Computed values

Y6GaSe3S2 in C2/m by r2SCAN meta-GGA => elastic constant (C46) 22.8 GPa
CaCoSi2 in P2_1/m, #11 by r2SCAN meta-GGA => resistivity times mean free path along worst axis 33.7 ×10⁻¹⁶ Ω m²